DFT results

Crystal  Symmetry  System  Functional  Frequency below which phonons contribute 50% of κL in 100 nm grains [cm⁻¹]  Frequency below which phonons contribute 90% of κL in 100 nm grains [cm⁻¹]
SSe3Sr4  R-3m, no. 166  at a temperature of 600 K  r2SCAN+rVV10  74  120
hafnium oxysulfide  P2_13, no. 198  at a temperature of 600 K  r2SCAN meta-GGA  73  171
HfTaVO6  P42nm  at 600 K  r2SCAN+U  79  247
LaMnOSe2  C2/m  at 300 K  r2SCAN meta-GGA  68  138